Simulation summary

compound	space group	functional	remark	result
glassy SiZrON (36.3 at.% Si, 4.5 at.% Zr, 14.2 at.% O and 45 at.% N)	-	r2SCAN+rVV10	a learned potential made the glass	phonon entropy S<sub>ph</sub> (T = 300 K) 1.37 k_B per atom; zero-point energy (ZPE) 106 meV per atom
YRuPdSi2	I-4m2	DFT-r2SCAN	-	distance to the convex hull 13 meV per atom; cohesion energy 5.73 eV per atom; DOS at E<sub>F</sub> 0.47 per eV per atom; band value of the electronic specific heat coefficient 5.50 mJ/(mol K²); volumetric mass density 7.08 g/cm^3
RuNi	P4/nmm	PBEsol+DMFT	-	coefficient of the T-linear term in the electronic heat capacity 8.140 mJ/(mol K²)
La12Ni5Sn	Immm	DFT-r2SCAN	-	distance to the convex hull 0.0 meV per atom; cohesion energy 4.40 eV per atom; DOS at E<sub>F</sub> 0.89 per eV per atom; band value of the electronic specific heat coefficient 37.8 mJ/(mol K²); volumetric mass density 6.62 g/cm^3; formation energy with SOC -0.308 eV per atom